DFT results

LaRhGe3 [I4mm] / r²SCAN / frequency of the lowest Γ-point optical mode (negative values denote imaginary frequencies): 99.82 cm⁻¹
RhBr3 [C2/m], at 300 K / r²SCAN+rVV10 / frequency at 50% cumulative lattice thermal conductivity for 100 nm grains: 48 cm⁻¹ / frequency at 90% cumulative lattice thermal conductivity for 100 nm grains: 110 cm⁻¹
Ba3Y2O5Br2 [I4/mmm] / r²SCAN / in-plane (ab) electron effective mass: 0.51 mₑ / electron effective mass along [001]: 1.2 mₑ
SrCa2Pd2 [P4/mbm] / r²SCAN / hyperbolic bandwidth: 0.00 eV / average interband ε₂ between 800 and 2500 nm: 36
SrPS4 [P-1], holes / r²SCAN with spin–orbit coupling / Seebeck coefficient α for a doping density of 1e+18/cm³ at 900 K: 673 μV/K / Seebeck coefficient α for a doping density of 1e+19/cm³ at 900 K: 475 μV/K / Seebeck coefficient α for a doping density of 1e+20/cm³ at 900 K: 281 μV/K / Seebeck coefficient α for a doping density of 1e+21/cm³ at 900 K: 114 μV/K
MgHf2Co2Ir2Al [P-4m2], 193Ir Mössbauer spectrum / r²SCAN / δ_IS (Ir, rel. to Ir metal): 1.35 mm/s
ZrTi2Pt4Sb4 [I-42m] / r²SCAN with spin–orbit coupling (remark: The undoped crystal's own electrons and holes change the coefficient by 10 μV/K or more up to 10¹⁹ per cm³ at 900 K, and the second set's often at heavier doping and lower temperature too. Those values hang on the gap, and on giving electrons and holes the same relaxation time. HSE06 gives these bands a gap of 1.40 eV) / intrinsic Seebeck coefficient at 600 K: -24 μV/K / intrinsic Seebeck coefficient at 900 K: 5 μV/K
BaSr3F8 [Pm-3m], V_Sr / r²SCAN with HSE06 band edges (remark: further charges may be stable) / number of singly occupied orbitals in the -1 charge state: 1 / number of singly occupied orbitals in the -2 charge state: 0.00